First-principles data

| Compound | Functional | Remark | Index of refraction at 633 nm |
|---|---|---|---|
| melt-quenched amorphous SiC<sub>1.041</sub> (2.469 g/cm3) | r²SCAN with HSE06's shift | a learned potential made the glass; this method failed a lab check: refractive index | 2.784 |